[DFT (r2SCAN)] BaFe4B4 [P42/n]: conventional cell volume = 210.8 Å³, number of formula units Z = 2
[DFT (LDA)] lithium aluminum selenide [I4̄2d, no. 122]: unit-cell volume = 355.4 Å³, number of formula units Z = 4